Computed values

According to r²SCAN+rVV10, Bi2OTe2 (R-3m, #166) has a total magnetic moment per formula unit of 0.00 μ_B.

According to r2SCAN, Tl3TaS4 (I-43m) has a total magnetic moment per formula unit of 0.00 μ_B.

At the r2SCAN level, Cr2Rh2N (R-3m, #166) shows a total magnetic moment per formula unit of 0.00 μ_B.

At the r2SCAN level, PuNi4 (C2/m) shows a total magnetic moment per formula unit of 3.67 μ_B.

According to r2SCAN, Lu2BeC2 (I4/mmm) has a total magnetic moment per formula unit of 0.00 μ_B.

At the r2SCAN level, CuHgMn2O6 (C2/m, #12) shows a total magnetic moment per formula unit of 5.0 μ_B.

At the r2SCAN level, MgMo2Pt (F-43m, #216) shows a total magnetic moment per formula unit of 0.00 μ_B.

At the PBE+U level, SrCoSn2O6 (C2/c, #15) (remark: another spin order may be lower) shows a total magnetic moment per formula unit of 3.0 μ_B.

At the r²SCAN+U level, CoFeF6 (P-1, #2) shows a total magnetic moment per formula unit of 0.00 μ_B.

At the r2SCAN level, WMn2Ni9 (P4/mmm, #123) shows a total magnetic moment per formula unit of 0.00 μ_B.

At the r2SCAN level, La3TaSb5 (P63/mcm) shows a total magnetic moment per formula unit of 0.00 μ_B.

According to r2SCAN, TiMo3B8 (P-6m2, #187) has a total magnetic moment per formula unit of 0.00 μ_B.

At the optB86b-vdW level, NiCo5 (P2/m, #10) (remark: another spin order may be lower) shows a total magnetic moment per formula unit of 8.66 μ_B.

At the r²SCAN+rVV10 level, Hg2CdBe3Te6 (C2, #5) shows a total magnetic moment per formula unit of 0.00 μ_B.

According to r2SCAN, CsNaS (P4/nmm, #129) has a total magnetic moment per formula unit of 0.00 μ_B.

According to r²SCAN+rVV10, beta2-Na2ThF6 has a total magnetic moment per formula unit of 0.00 μ_B.

According to r2SCAN, CeFe2Al3 (P6/mmm) (remark: doubtful) has a total magnetic moment per formula unit of 0.00 μ_B.

At the rev-vdW-DF2 level, Ti2Ge (P-62m, #189) shows a total magnetic moment per formula unit of 0.00 μ_B.

According to r2SCAN, CoPS (cobalt phosphosulfide) (Pmn21, #31) has a total magnetic moment per formula unit of 0.00 μ_B.

At the r2SCAN level, La2YCoIn (P4/mmm) shows a total magnetic moment per formula unit of 0.00 μ_B.

According to r2SCAN, cubic perovskite CsCaF3 (Pm-3m) has a total magnetic moment per formula unit of 0.00 μ_B.

At the r²SCAN+U level, BaPuTi2O6 (Pmmm, #47) shows a total magnetic moment per formula unit of 6.0 μ_B.

At the PBE level, La2TiGaO6 (P4/mmm) (remark: another spin order may be lower) shows a total magnetic moment per formula unit of 0.65 μ_B.

According to r²SCAN+rVV10, Sn3GeTe4 (Cm, #8) has a total magnetic moment per formula unit of 0.00 μ_B.

According to r2SCAN, Na6HgCd (Fm-3m, #225) has a total magnetic moment per formula unit of 0.00 μ_B.

According to r2SCAN, TlBiP2Se6 (P21) has a total magnetic moment per formula unit of 0.00 μ_B.

According to r2SCAN, Ca2BN2F (Pnma, #62) has a total magnetic moment per formula unit of 0.00 μ_B.

At the r²SCAN+U level, CuSc2GaO6 (C2/m, #12) shows a total magnetic moment per formula unit of 0.00 μ_B.

At the HSE06 level, Y2BeO4 (Pnma) shows a total magnetic moment per formula unit of 0.00 μ_B.

According to r2SCAN, Co6Ga5Ge2 (R-3m, #166) has a total magnetic moment per formula unit of 0.00 μ_B.

At the PBEsol level, Ni6ZnCd (P-6m2, #187) (remark: another spin order may be lower) shows a total magnetic moment per formula unit of 2.23 μ_B.

According to r2SCAN, Mn2ZrAl (Fm-3m, #225) has a total magnetic moment per formula unit of 5.67 μ_B.